Computed values

With r2SCAN meta-GGA, we obtain for a dilute Cu dopant in tungsten aluminum boride MAB phase a Cu solution energy E_sol of -0.16 eV, a Cu solution enthalpy at saturation of 0.10 eV, a Cu impurity relaxation volume Ω_rel of -1.9 Å³ and an enthalpy of solution at saturation relative to that from the pure element of 0.26 eV.

Calculations on body-centered cubic Na(110) on top of M'-type GdTaO4(001) with r2SCAN+rVV10 yield a minimum interfacial distance of 2.24 angstrom and a dipole-induced potential shift at the interface of -0.339 eV.